* Cu15Ge4 (I-43d): DFT-r2SCAN energy of formation 0.01 eV/atom
* P42/mnm Bi2MgO6(100) on R-3c Al2O3(01-12): r2SCAN+rVV10 with HSE06 band edges conduction offset (film less substrate) -6.10 eV
* Tl2MgCrF6 (I4/mmm, tetragonal): r2SCAN+U magnetisation 0.33 T
* Zr2IrIn (P4/mmm, tetragonal): DFT-r2SCAN sizes of spin moments (with spin-orbit coupling, Zr) 0.21 μB
* CuMgP2O7 (P-1): Boltzmann equation in the hybrid HSE06 (remark: without scattering by spins) ratio of the best direction's lattice thermal conductivity to the worst's at 300 K by the Boltzmann equation in HSE06 2.12, lattice thermal conductivity in its worst direction at 300 K by the Boltzmann equation in HSE06 2.63 W/(m K), mean lattice thermal conductivity in HSE06 at 300 K 4.22 W/(m K)
* HfCuIn (Cmcm, orthorhombic): DFT-r2SCAN unscreened plasma energy of free electrons 3.93 eV, least unscreened plasma energy over polarisations 3.18 eV, lowest plasmon 13.63 eV, sunlight absorbed by an opaque piece 46 %, daylight through a 10 nm film 21 %, width of hyperbolic range 0.00 eV
* NbOF (P2/m, monoclinic): DFT-HSE06 (remark: the magnetic order is undecided) net moment 0.00 μB/atom
* Ag2Au6Sb (Cmmm), 121Sb Mössbauer spectrum: DFT-r2SCAN isomer shift against InSb (Sb) -1.85 mm/s, quadrupole coupling (Sb) -5.64 mm/s, field gradient Vzz (Sb) 12.9 ×10²¹ V/m², field gradient's asymmetry (Sb) 0.36
* MgPdP (P-62m, hexagonal): DFT-r2SCAN interband ε2 (0.5 eV) 60, interband ε2 (0.75 eV) 39, interband ε2 (1 eV) 15, interband ε2 (1.25 eV) 8.2, interband ε2 (1.5 eV) 7.6, interband ε2 (2 eV) 4.6
* amorphous Hf0.47Si0.31Zr0.22O2: r2SCAN+rVV10 (remark: a learned potential made the glass) Cahill-Pohl minimum thermal conductivity at 300 K 0.96 W/(m K), Cahill-Pohl minimum thermal conductivity at high temperature 1.1 W/(m K), longitudinal speed of sound 5.02 km/s, transverse speed of sound 2.75 km/s
* Na4Sc3VSe8 (R-3m): DFT-r2SCAN electrons per atom (filled shells, Sc 3d) 1.6, electrons per atom (filled shells, V 3d) 3.5, band centre from the valence band top (filled shells, V 3d) -1.44 eV, electrons per atom (filled shells, Se 4p) 4.9, band centre from the valence band top (filled shells, Se 4p) -2.21 eV
* Ag4Sb3S8 (R-3m, rhombohedral): DFT-r2SCAN states at the Fermi level per eV per atom of its element (Ag 4d) 0.31, states at the Fermi level per eV per atom of its element (Sb 5s) 0.57, states at the Fermi level per eV per atom of its element (Sb 5p) 0.042, states at the Fermi level per eV per atom of its element (S 3p) 0.94
* P63mc CdSe(11-20) on P2/c LuTaO4(010): r2SCAN+rVV10 with HSE06 band edges valence offset (film less substrate) 2.69 eV, conduction offset (film less substrate) -1.56 eV
* Hf5Mn4Co (P4/mmm, tetragonal): r2SCAN + spin-orbit coupling orbital moments (spins along c, Co) 0.055 μB, orbital moments (spins along a, Co) 0.046 μB
* Y2NiTe (Cmcm, orthorhombic): DFT-r2SCAN interband ε2 (0.5 eV) 37, interband ε2 (0.75 eV) 18, interband ε2 (1 eV) 12, interband ε2 (1.25 eV) 12, interband ε2 (1.5 eV) 14, interband ε2 (2 eV) 11
* MgPtCl6 (C2/m, monoclinic): r2SCAN+rVV10 hole mass (along [101]) 0.94 m_e, hole mass (along [10−1]) 1.6 m_e
* Ba6ZrO8 (Fm-3m, cubic): DFT-r2SCAN net moment 0.00 μB/atom
* (110) Eu3Ag2 surface (P4/mbm, tetragonal), half a layer of Eu termination above Eu: DFT-r2SCAN tensile surface stress averaged over directions 0.4 N/m
* Y3Au4Ge2Si2 (Immm, orthorhombic): DFT-r2SCAN states at Fermi level with spin-orbit coupling 0.17 per eV per atom
* Y2W2O9 (P-1, triclinic): DFT-r2SCAN hole mass (at 16° from b) 2.8 m_e, hole mass (at 17° from the normal to the bc plane) 13 m_e
* WMo2Re (P4/mmm, tetragonal): PBEsol+SOC calculated band gap 0.00 eV
* (01-15) AgCoS2 surface (R-3m, rhombohedral), half a layer of Ag termination above S, from the bulk band edges: DFT-r2SCAN surface ionization energy 5.35 eV
* TiIr3–AlGaN2(10-10) interface: DFT-r2SCAN interface energy 1.91 J/m²
* Ti2(CN2)N2 (Immm, orthorhombic): r2SCAN+rVV10 volume 12.3 Å³/atom